DFT results

| crystal | symmetry | theory | result |
|---|---|---|---|
| Li2H4TeO6 | C2/m | optB88-vdW | unit cell volume 222.0 Å³; number of atoms in the cell 26 |
| TiHfPb2O6 | P4mm, tetragonal | DFT-r2SCAN | unit cell volume 133.6 Å³; number of formula units Z 1 |
| LiNd3SiS7 | P63 | DFT-r2SCAN | unit cell volume 517.0 Å³; number of atoms in the cell 24 |
| Fe4VTi3Sb4 | P-43m, cubic | DFT-r2SCAN | unit cell volume (Z = 1) 212.6 Å³ |
| Th2Mn6NiPtP24 | R-3 | DFT-r2SCAN | unit cell volume (hexagonal axes) 1485 Å³; number of formula units Z 3 |
| Co3Ag4Cu5 | P3m1 | DFT-PBEsol | unit cell volume 156.7 Å³; number of atoms in the cell 12; volume per atom 13.06 Å³ |
| ErPdBi | F-43m | DFT-r2SCAN | unit cell volume (Z = 4) 297.0 Å³ |
| Lu2Ge2O7 | P-1, triclinic | DFT-r2SCAN | unit cell volume (Z = 2) 269.5 Å³ |
| SnPbPSb | R3m, rhombohedral | RPBE+D3 | unit cell volume (hexagonal axes) 448.9 Å³; number of formula units Z 3 |
| CuPuAsF | P4/nmm, tetragonal | DFT-r2SCAN | unit cell volume (Z = 2) 132.2 Å³ |
| Sn2La5O12 | C2/m, monoclinic | SevenNet-0 (machine-learned potential) | unit cell volume 613.5 Å³; number of formula units Z 2 |
| Fe2CaC2 | I4/mmm, tetragonal | PET-OMat-S (machine-learned potential) | unit cell volume 118.4 Å³; number of formula units Z 2 |